With r2SCAN, we obtain for VFe3Si4 (R3) an avg. Bader charge (V) of 0.90 e, an avg. Bader charge (Fe) of -0.22 e and an avg. Bader charge (Si) of -0.06 e.
Calculations on Nb2VRh (Ama2) with r2SCAN yield an avg. Bader charge (Nb) of 0.60 e, an avg. Bader charge (V) of 0.68 e and an avg. Bader charge (Rh) of -1.87 e.
Calculations on Sm4Co3Ga16 (P4/mmm) with r2SCAN yield an avg. Bader charge (Sm) of 1.34 e, an avg. Bader charge (Co) of -0.52 e and an avg. Bader charge (Ga) of -0.24 e.
With r²SCAN+U+rVV10, we obtain for TlCuBr5 (C2/c) an avg. Bader charge (Tl) of 1.11 e, an avg. Bader charge (Cu) of 0.77 e and an avg. Bader charge (Br) of -0.38 e.
Calculations on YPd2AgGa2 (P-3m1) with r2SCAN yield an avg. Bader charge (Y) of 1.79 e, an avg. Bader charge (Pd) of -0.95 e, an avg. Bader charge (Ag) of -0.15 e and an avg. Bader charge (Ga) of 0.13 e.
With r2SCAN, we obtain for lithium disilicate (Li2Si2O5) (Pbcn) an avg. Bader charge (Li) of 0.90 e, an avg. Bader charge (Si) of 3.34 e and an avg. Bader charge (O) of -1.69 e.
Calculations on CsNaMnCl4 (P21/m) with r²SCAN+U+rVV10 yield an avg. Bader charge (Cs) of 0.88 e, an avg. Bader charge (Na) of 0.89 e, an avg. Bader charge (Mn) of 1.38 e and an avg. Bader charge (Cl) of -0.79 e.
Calculations on PtBi2Te (Pnma) with r²SCAN+rVV10 yield an avg. Bader charge (Pt) of -0.81 e, an avg. Bader charge (Bi) of 0.59 e and an avg. Bader charge (Te) of -0.37 e.
Calculations on ordered MgSn0.5Ge0.5N2 (Pmn2_1) with r2SCAN yield an avg. Bader charge (Mg) of 1.70 e, an avg. Bader charge (Sn) of 1.99 e, an avg. Bader charge (Ge) of 2.05 e and an avg. Bader charge (N) of -1.86 e.
Calculations on Zr6RuAl2 (P-62m) with r2SCAN yield an avg. Bader charge (Zr) of 0.87 e, an avg. Bader charge (Ru) of -2.28 e and an avg. Bader charge (Al) of -1.48 e.
Calculations on Sc2CuAl (Fm-3m) with r2SCAN yield an avg. Bader charge (Sc) of 1.43 e, an avg. Bader charge (Cu) of -1.32 e and an avg. Bader charge (Al) of -1.54 e.
With r2SCAN, we obtain for YMg8Cu4 (I4/mmm) an avg. Bader charge (Y) of 1.35 e, an avg. Bader charge (Mg) of 1.24 e and an avg. Bader charge (Cu) of -2.75 e.